C₄H₄N₆O₄ in P2₁/c, monoclinic was studied in r2SCAN+rVV10, where its calculated bandgap equals 1.9 eV.
Zn3PbTe4 in Pm-3m was studied in vdW-DF2, where its calculated bandgap equals 0.0 eV.
Within HSEsol+SOC, the yttrium copper phosphide YCu₃P in I4mm, tetragonal is found to have a calculated bandgap of 0.0 eV.
MgBa₂C₆O₆N₆ in R3̄, rhombohedral was studied in HSE06, where its calculated bandgap equals 5.7 eV.
Sc₁₂Pd₆Bi intermetallic in Im3̄, cubic was studied in r2SCAN, where its calculated bandgap equals 0.0 eV.
SnSb2Te4 in R-3m (+0.75% uniaxial strain along [1-100]) was studied in GW (G₀W₀@r2SCAN) (remark: doubtful), where its calculated bandgap equals 0.4 eV.
Within r2SCAN, the sodium aluminum oxide Na₂Al₄O₇ in P1̄, triclinic is found to have a calculated bandgap of 4.8 eV.
the cesium indium oxide Cs₂In₂O₃ in R32, rhombohedral was studied in HSE06, where its calculated bandgap equals 2.3 eV.
Within r2SCAN+D3(BJ), the (11-20) surface of Ga2Al2NP3 in R3m (9.2 Å film) is found to have a calculated bandgap of 1.5 eV.
Within HSE06, the (101̄0) surface plane of scandium titanium tin nitride ScTiSnN in P6₃mc, hexagonal (13.7 Å film) is found to have a calculated bandgap of 0.0 eV.
C15H10F2N2O5 in Pc was studied in HSE06, where its calculated bandgap equals 3.0 eV.
Within sX-LDA, HfSnVS6 in P312 is found to have a calculated bandgap of 0.0 eV.
Within GW (G₀W₀@r2SCAN), SrPbAlTaO6 in F-43m is found to have a calculated bandgap of 4.7 eV.
Within HSE06, AgCN in R3m, rhombohedral is found to have a calculated bandgap of 4.2 eV.
Within B3LYP, diaspore (AlO₂H) is found to have a calculated bandgap of 7.7 eV.
Within HSE06, the ytterbium yttrium telluride YbY₂Te₃ in P3̄m1, trigonal is found to have a calculated bandgap of 0.0 eV.